Calculated properties

r2SCAN meta-GGA predicts that NpRuGa2 in P2_1/m has a volume of the conventional unit cell of 144.9 Å³, a number of formula units Z of 2 and a volume per atom of 18.11 Å³. r2SCAN meta-GGA predicts that Pt3Ag in Cmmm has a volume of the conventional unit cell of 124.8 Å³, a number of atoms in the cell of 8 and a volume per atom of 15.60 Å³. MACE-MPA-0 (machine-learned potential) predicts that face-centered cubic Cs has a volume of the conventional unit cell of 530.7 Å³, a number of atoms in the cell of 4 and a volume per atom of 132.7 Å³. r2SCAN meta-GGA predicts that In3Ag5S4 in Cm has a volume of the conventional unit cell of 617.5 Å³ and a number of atoms in the cell of 24. DFT (PBE) gives Sc2PC2 in I4/mmm a volume of the conventional unit cell (10 atoms) of 127.6 Å³. r2SCAN+rVV10 predicts that TlAuCl4 in C2/m has a volume of the conventional unit cell of 332.3 Å³ and a number of formula units Z of 2. r2SCAN+rVV10 predicts that Ra(H2PO2)2 in Ccce has a volume of the conventional unit cell (44 atoms) of 599.7 Å³. r2SCAN+D4 predicts that S2I6O7Cl4 in P1 has a volume of the conventional unit cell (Z = 1) of 529.0 Å³. Stillinger-Weber (force field) gives CdHg5Zn2S4Se4 in Amm2 a volume of the conventional unit cell of 804.7 Å³ and a number of formula units Z of 2. MACE-MPA-0 (machine-learned potential) predicts that ordered Sr0.8Ca0.2O in I4/m has a volume of the conventional unit cell of 337.6 Å³ and a number of atoms in the cell of 20. DFT (PBEsol) predicts that HfNb2C2 in R-3m has a volume of the conventional unit cell (hexagonal axes) of 197.5 Å³ and a number of atoms in the cell of 15. N12 gives ordered Nb2.5Ta0.5W2 in P4/mmm a volume of the conventional unit cell of 168.1 Å³ and a number of atoms in the cell of 10. HISS predicts that TaNbGa2 in Pm has a volume of the conventional unit cell of 64.46 Å³ and a number of atoms in the cell of 4. DFT (PBEsol) predicts that Ti6Fe3CoZn2 in I4mm has a volume of the conventional unit cell (Z = 2) of 317.9 Å³. DFT (PBEsol) predicts that ordered Zr0.5Hf0.5N in P4/mmm has a volume of the conventional unit cell (4 atoms) of 46.38 Å³. DFT (PBEsol) gives Pd5Ga in P-62m a volume of the conventional unit cell of 86.61 Å³ and a number of formula units Z of 1.